First-principles data

- Sr2UTiS6 (space group C2/m): HSE06 calculated electronic band gap 0.9 eV
- clinopyroxene MnGeO3, FM state: HSE06 calculated electronic band gap 2.2 eV